First-principles data

Formula; Space group; Case; Functional; Result
C4H20MnN4Te2; C2/c; neutral N vacancy, site 8f at 0.11 0.24 0.05, N-rich; r2SCAN+rVV10; "unrelaxed formation energy 6.46 eV; change of net moment 1 μB"
Fe1 Pd2 Se2; No. 72; v_Se (q = 0) center, Se-rich conditions; DFT (r2SCAN); "unrelaxed formation energy 2.29 eV; change of net moment 0.7 μB"
Cr3Si-type Mo3Al; -; v_Mo (q = 0) center, Mo-rich conditions; DFT (r2SCAN); "unrelaxed formation energy 3.76 eV; change of net moment 0.0 μB"
BiNbO4; Pnna; neutral O vacancy, site 8e at 0.08 0.1 0.91, O-rich; DFT (r2SCAN); "unrelaxed formation energy 4.91 eV; change of net moment 0.0 μB"
aluminate sodalite Ca4Al6O12Te; -; v_Ca (q = 0) center, Ca-rich conditions; DFT (r2SCAN); "unrelaxed formation energy 9.72 eV; change of net moment 0.0 μB"
hexagonal tungsten bronze-type aluminum fluoride; -; v_F (q = 0) center, Wyckoff 4c, x = 0, y = 0.03, z = 0.25, fluorine-rich; DFT (r2SCAN); "unrelaxed formation energy 7.31 eV; change of net moment 1 μB"
Ir1 Ta1; No. 51; v_Ta (q = 0) center, Wyckoff position 2e at (0.25, 0, 0.05), Ta-rich limit; DFT (r2SCAN); "unrelaxed formation energy 3.46 eV; change of net moment 0.0 μB"
chalcopyrite magnesium germanium arsenide; -; v_Mg (q = 0) center, Mg-rich conditions; DFT (r2SCAN); unrelaxed formation energy 3.97 eV
Nb3 Pb1 S6; No. 193; v_Nb (q = 0) center, Wyckoff 4c, x = 1/3, y = 2/3, z = 0.25, Nb-rich growth; DFT (r2SCAN); "unrelaxed formation energy 5.67 eV; change of net moment 0.0 μB"
β-V3S; -; Va_S (q = 0) center, S-rich conditions; DFT (r2SCAN); "unrelaxed formation energy 4.15 eV; change of net moment 0.0 μB"
Y5Ge3; P63/mcm; neutral Y vacancy, site 4d at 1/3 2/3 0, Y-rich; DFT (r2SCAN); unrelaxed formation energy 2.63 eV
Ag2 O4 Si1 Zn1; No. 82; v_Zn (q = 0) center, Zn-rich conditions; DFT (r2SCAN); "unrelaxed formation energy 6.45 eV; change of net moment 2 μB"